{"compound": "Pm-3n V3Sn(111) on Pnma TaVO5(010)", "method": "r2SCAN+rVV10", "shortest nearest-neighbor distance across the interface [Å]": 1.84, "interfacial dipole [eV]": -2.18}
{"compound": "calcium cyanamide (01-12) grown on boron subarsenide (10-11)", "method": "r2SCAN+rVV10", "shortest nearest-neighbor distance across the interface [Å]": 1.50, "interfacial dipole [eV]": -2.69}
{"compound": "palladium silicide (10-10) grown on strontium cyanamide (01-12)", "method": "r2SCAN+rVV10", "shortest nearest-neighbor distance across the interface [Å]": 1.84, "interfacial dipole [eV]": 1.66}
{"compound": "zirconium disilicide (010) grown on aluminum nitride (11-20)", "method": "r2SCAN+rVV10", "shortest nearest-neighbor distance across the interface [Å]": 2.18}